| crystal | space group | theory | remark | DOS(E<sub>F</sub>) (with SOC) [per eV per atom] |
|---|---|---|---|---|
| Na3 Nd2 Pa1 Te6 | C2/m | r²SCAN+rVV10 | 4f levels left out | 0.62 |